PET-OMat-S (machine-learned potential) gives HfNiAuAl (space group No. 164) an elastic stiffness c44 of 60.30 GPa, a highest zone-center phonon frequency of the computed cell of 308.1 1/cm, a Poisson's ratio (Hill) of 0.320, a polycrystalline longitudinal sound velocity of 4.365 km/s, a transverse sound velocity vt of the polycrystalline aggregate of 2.245 km/s and a Debye characteristic temperature from elastic data of 294.0 K.

r2SCAN with HSE06 band edges gives a film of NbCr2 on GaN(0001) (remark: this method failed its lab check) a barrier height ΦBn of 0.27 eV and a barrier height ΦBp of 2.88 eV.

DFT (r2SCAN) predicts that Pt2IrO6 (space group No. 58) (remark: the magnetic order is undecided) has a maximum local magnetic moment of 0.36 μ_B and a ferromagnetic stabilization energy relative to the lowest competing magnetic order of -2 meV per magnetic atom.

PET-MAD-S 1.6 (machine-learned potential) predicts that Ag2SnSeTe2 (space group No. 36) has a lowest zone-center optical phonon frequency (negative if imaginary) of 21.53 1/cm, a Tr(κL)/3 at 300 K of 0.573 W/mK and an isotopically pure lattice thermal conductivity κ_pure at 300 K, averaged over x, y and z of 0.574 W/mK.

DFT (r2SCAN) gives CaPtInGa (space group No. 12) a calculated fundamental gap including spin–orbit effects of 0.00 eV.

r2SCAN+rVV10 predicts that monolayer WSTe stacked on monolayer WSeS has an interlayer adhesion energy of 18.30 meV Å⁻², an interlayer distance of 3.646 Å and a potential step due to the interface dipole of -0.121 eV.

DFT (r2SCAN) predicts that LaGaSi2 (space group P-3m1) has a La-5d N(EF) per eV per La atom of 0.40, a La-4f N(EF) per eV per La atom of 0.12, a Ga-4s N(EF) per eV per Ga atom of 0.22, a Ga-4p N(EF) per eV per Ga atom of 0.20 and a Si-3p N(EF) per eV per Si atom of 0.18.

DFT (r2SCAN) gives PaBe13 (space group No. 226) (remark: metallic, and in good metals electrons carry most of the heat) a K/μ of 0.93, a P-wave velocity VP of 8.40 km/s, a S-wave velocity VS of 5.58 km/s, a mean sound speed of 6.10 km/s, a θD of 858 K and a κph,min of 2.4 W/mK.

r2SCAN+rVV10 gives Tl2AcScTe4 (space group P2/m) an atomic volume of 35.5 Å³/atom.

DFT (PBEsol) gives La6Sn3S2 (space group I4/mmm) an electronic DOS in a window of about ±0.4 eV centered on the Fermi energy of 0.692 states/eV per atom.

r2SCAN+rVV10 gives the (010) surface of CsCu2Br3 (space group Cmcm) (ending in half a plane of Cu over 2 Br) an isotropic surface stress f (tensile positive) of 0.0 N/m.

MACE-MPA-0 (machine-learned potential) predicts that InAs (space group No. 87) has a lowest zone-center optical phonon frequency (negative if imaginary) of 13.12 1/cm.

DFT (r2SCAN) predicts that a neutral In vacancy (6-fold site) in Au4In2Sb (space group P21/m) (28-atom cell) has an average outward displacement of the defect's nearest neighbors of -0.007 Å and a maximum host-atom displacement of 0.240 Å.

DFT (r2SCAN) gives C16H14Cu2I2S2 (space group No. 2) a r2SCAN gap without SOC of 2.64 eV.

DFT (r2SCAN) gives Rb2USi4O12 (space group P-1) an elastic constant C11 of 77.1 GPa, an elastic constant C12 of 25.1 GPa, an elastic constant C13 of 25.4 GPa, an elastic constant C22 of 44.5 GPa, an elastic constant C23 of 20.8 GPa and an elastic constant C33 of 103 GPa.

r2SCAN+U gives CaNi2O4 (space group No. 2) an elastic constant C11 of 241 GPa, an elastic constant C12 of 68.2 GPa, an elastic constant C13 of 57.3 GPa, an elastic constant C22 of 261 GPa, an elastic constant C23 of 77.8 GPa and an elastic constant C33 of 218 GPa.